Q: What does r2SCAN meta-GGA give for ordered In0.25Al0.75N (No. 8) (at 300 K)?
A: The κL along a is 70 W m-1 K-1, the LTC along the b-axis is 110 W m-1 K-1 and the lattice thermal conductivity along the c axis is 77 W m-1 K-1.